Calculations on CaAl2O4 [P63] (at 300 K) with r2SCAN yield a frequency below which phonons contribute 50% of κ_L in 100 nm grains of 79 cm⁻¹ and a frequency below which phonons contribute 90% of κ_L in 100 nm grains of 328 cm⁻¹.
With r2SCAN, we obtain for Ge3O4 [P42/mbc] (at 300 K) a phonon frequency below which 50% of the heat is carried of 51 cm⁻¹ and a phonon frequency below which 90% of the heat is carried of 178 cm⁻¹.
Calculations on Fe2TaB2 [No. 139] with r2SCAN yield a bulk modulus K of 242 GPa.
Calculations on FeTi2As [No. 11] with r2SCAN yield a stiffness matrix element C46 of 10.3 GPa.
Calculations on Ir3TiZr2 [No. 71] with r2SCAN yield a mean Bader charge on zirconium atoms of 1.72 e, a mean Bader charge on titanium atoms of 1.59 e and a mean Bader charge on iridium atoms of -1.68 e.
With HSE06, we obtain for Au2YMg2(100) [No. 139] (8.1-Å-thick slab) a vacuum work function of 3.63 eV.
With r2SCAN+rVV10, we obtain for a molybdenum dioxide (010) [P2_1/c]/zirconia(111) [Fm-3m] stack a shortest nearest-neighbor distance across the interface of 1.80 Å and an interface dipole of 1.08 eV.
Calculations on recoil-free γ-ray resonance absorption by tin-119 in SnPuRbS3 [No. 11] with r2SCAN+rVV10 yield a Mössbauer quadrupole splitting of tin of 1.12 mm/s and a zz component of the Sn electric-field-gradient tensor in its principal axis system of -13.6 ×10²¹ V/m².
Calculations on antisite magnesium on the tin sublattice in SnMg6O8 [No. 225] with r2SCAN with HSE06 band edges (remark: further charges may be stable; The perfect crystal gains by a distortion that a defect or a carrier set off in another calculation, so it is probably unstable at 0 K, and these numbers are for the undistorted form) yield a spectral width of the emission at T = 300 K (e⁻ capture, initial q = -1) of 0.72 eV.
With r2SCAN with HSE06 band edges, we obtain for a hydrogen interstitial in HgAg4Ge2S7 [No. 9] (growth conditions giving the lowest defect formation energy) (remark: further charges may be stable) a formation energy E_f of the defect with charge +1 for a Fermi level at the top of the valence band of 0.13 eV and a formation energy E_f of the defect with charge -1 for a Fermi level at the top of the valence band of 3.17 eV.
With SCAN+rVV10, we obtain for ordered CsSi0.5Ge0.5H3 [No. 6] a volume of 20.5 Å^3/atom.
With r2SCAN+U, we obtain for PuRbGe2Cl8 [No. 2] a net magnetic moment μ of 0.42 μB/atom.
With r2SCAN with HSE06 band edges, we obtain for Er on Tb's site in Tb3ONSe2 [C2/m] (site 4i at 0.39 0 0.06, in the growth that favours it most) a formation energy E_f of the defect with charge +1 for a Fermi level at the top of the valence band of 0.11 eV and a formation energy E_f of the defect with charge 0 for a Fermi level at the top of the valence band of 0.12 eV.
Calculations on MoSi2-type Ti2Zn [I4/mmm] with r2SCAN yield a bulk modulus K of 122 GPa.
Calculations on an In0.125Al0.6875Ga0.1875N/aluminum nitride heterostructure, (0001) orientation, at the in-plane lattice constant of AlN with HSE06+SOC yield a calculated bandgap of AlN of 5.636 eV.
Calculations on ordered Mg0.75Zn0.25Se0.5S0.5 [No. 35] (SL with (m, n) = (1, 1)) with HSE03 yield a median energy of optical excitations of 7.329 eV.
With r2SCAN, we obtain for FeSc4Sb [No. 15] a bulk modulus K of 64 GPa.
Calculations on InBeLa3S7 [No. 173] (temp. 600 K) with r2SCAN yield a median mean free path of heat-carrying phonons of 27 nm, a median group velocity of heat-carrying phonons of 2.4 km s⁻¹ and a median relaxation time τ of the heat carriers of 7.4 ps.
Calculations on Ga3AuNi4 [No. 123] with r2SCAN yield an ε_2 at 3 eV excluding the intraband (Drude) term of 8.0 and an ε_2 at 5 eV excluding the intraband (Drude) term of 11.
Calculations on Pd10YSr [No. 47] with r2SCAN yield a zz component of the Sr electric-field-gradient tensor in its principal axis system of 4.87 ×10²¹ V/m², a Sr quadrupolar asymmetry parameter η_Q of 0.14, a magnitude of the Sr quadrupole coupling constant of 35.9 MHz, a highest Sr NQR frequency of 5.97 MHz, a zz component of the Y electric-field-gradient tensor in its principal axis system of 8.77 ×10²¹ V/m² and an Y quadrupolar asymmetry parameter η_Q of 0.08.
Calculations on Fe3MnTa4 [No. 123] with r2SCAN yield a total spin moment M_spin with spin–orbit coupling (SOC) of 2.99 μB per formula unit.
With r2SCAN+rVV10, we obtain for amorphous Al60Zr29Lu11 oxide (remark: a learned potential made the glass) a Cahill-Pohl lower limit to the thermal conductivity at 300 K of 1.2 W m-1 K-1, a high-temperature minimum thermal conductivity (Cahill model) of 1.4 W m-1 K-1, a longitudinal speed of sound of 6.41 km s⁻¹ and a transverse speed of sound of 3.39 km s⁻¹.
Calculations on positive charge carriers (holes) in Pb3GeO5 [No. 4] with r2SCAN+SOC yield a (S²σ/τ)_max at T = 300 K of 7.8 ×10¹⁰ W/(m K² s), a (S²σ/τ)_max at T = 600 K of 16 ×10¹⁰ W/(m K² s) and a (S²σ/τ)_max at T = 900 K of 21 ×10¹⁰ W/(m K² s).
With r2SCAN, we obtain for Rh3Tl2KF12 [No. 166] a mean Bader basin volume V_Bader of K of 18.3 Å^3, a mean Bader basin volume V_Bader of Tl of 31.7 Å^3, a mean Bader basin volume V_Bader of Rh of 12.1 Å^3 and a mean Bader basin volume V_Bader of F of 13.9 Å^3.